Computed values

DFT-HSE06 run on Ba₅Hg (space group C2/m, monoclinic) finished: lowest zone-center optical phonon frequency (negative if imaginary) = 29.75 cm-1
r2SCAN+rVV10 run on Cmcm YGe(111) on P4/nmm ZrSiS(001) finished: W_sep = 1.13 J/m², shortest distance across the interface = 2.61 Å, ΔΦ (YGe relative to ZrSiS) = -1.04 eV
DFT-r2SCAN run on filled skutterudite Fe₄P₁₂Pr finished: CIE 1976 lightness = 74, a* coordinate in CIELAB color space = 2, color parameter b* = 1, CIELAB chroma C* = 2
DFT-HSE06 run on Co₄NbRh (space group F4̄3m, cubic) finished: V/N = 12.9 Å³/atom
r2SCAN+rVV10 run on O₅SeTl₁₂ (space group C2/m, monoclinic) finished: Se 4p orbital occupancy per atom = 4.5, normalized first moment of the occupied Se 4p projected density of states about the VBM = -2.28 eV
DFT-r2SCAN run on K2Ti2S5 (space group C2/c) finished: hole effective mass m_h* at 4° from [100] = 1.9 m_e, hole effective mass along b = 2.7 m_e, hole effective mass at 4° from the normal to the ab plane = 6.9 m_e
DFT-r2SCAN run on La2Pt4CuSb3 (space group P-4m2) finished: Cu 3d orbital occupancy per atom = 9.8, mean energy of the filled copper 3d states measured from the Fermi level = -2.48 eV, Sb 5s orbital occupancy per atom = 1.5, mean energy of the filled antimony 5s states measured from the Fermi level = -10.47 eV, Sb 5p orbital occupancy per atom = 3.4, mean energy of the filled antimony 5p states measured from the Fermi level = -4.16 eV
DFT-r2SCAN run on GaLaPdZn₂ (space group Imm2, orthorhombic) finished: imaginary part of the dielectric constant due to interband transitions at 3 eV = 6.9, imaginary part of the dielectric constant due to interband transitions at 5 eV = 7.5
r2SCAN+rVV10 run on tetragonal MgF₂(100)/orthorhombic GaO₂H(100) interface finished: W_sep = 1.58 J/m², shortest distance across the interface = 2.05 Å, interfacial dipole = 0.437 eV
DFT-r2SCAN run on Ga₂La₂Sn (space group P4/mbm, tetragonal) finished: Fermi-level DOS projected onto La 5d orbitals (per eV per La atom) = 0.59, Fermi-level DOS projected onto La 4f orbitals (per eV per La atom) = 0.052, Fermi-level DOS projected onto Ga 4s orbitals (per eV per Ga atom) = 0.014, Fermi-level DOS projected onto Ga 4p orbitals (per eV per Ga atom) = 0.18, Fermi-level DOS projected onto Sn 5s orbitals (per eV per Sn atom) = 0.033, Fermi-level DOS projected onto Sn 5p orbitals (per eV per Sn atom) = 0.13
DFT-r2SCAN run on La₂PPt₆ (space group C2/m, monoclinic) finished: mean Bader basin volume V_Bader of La = 18.7 Å^3, mean Bader basin volume V_Bader of Pt = 19.5 Å^3, mean Bader basin volume V_Bader of P = 13.3 Å^3
r2SCAN+D4 run on ordered Rb₂Se₀.₅Te₀.₅ (space group R3̄m, rhombohedral) finished: lowest zone-center optical phonon frequency (negative if imaginary) = 34.39 cm-1, relative permittivity ε_r (electronic contribution, averaged over directions) = 3.168, long-wavelength refractive index n_∞ averaged over polarisation directions = 1.780, birefringence Δn (n_e − n_o) = 0.001
DFT-r2SCAN run on PbS₈Ti₄ (space group R3̄m, rhombohedral) finished: mean Bader basin volume V_Bader of Pb = 25.5 Å^3, mean Bader basin volume V_Bader of Ti = 9.0 Å^3, mean Bader basin volume V_Bader of S = 27.6 Å^3
MS1 run on ordered In₀.₅Al₀.₅S (space group Cm, monoclinic) finished: calculated E_g = 1.02 eV
DFT-r2SCAN run on Al₅Rh₆Zn (space group Cmmm, orthorhombic) finished: interband ε_2 averaged over 800–2500 nm = 19
r2SCAN+rVV10 run on ordered Ga₀.₅Al₀.₅SiAs (space group Pmn2₁, orthorhombic) finished: G = 52 GPa, elastic modulus (E) = 130 GPa